Calculated properties

Crystal & Theory & Remark & Result \\
\hline
orthorhombic W$_2$C (101) grown on cubic PbS (111) & r2SCAN+rVV10 & this method failed a lab check: work of separation & ideal work of separation (W$_{sep}$) 2.20 J/m² \\
fluorite-type CeO$_2$ (111)–Ni (001) interface & r2SCAN+rVV10 & this method failed a lab check: a work of adhesion's change between two substrates & separation work 2.00 J/m²; adhesion energy W$_{ad}$ (capped at twice the metal's surface energy) 2.00 J/m²; Young's contact angle 108 degrees \\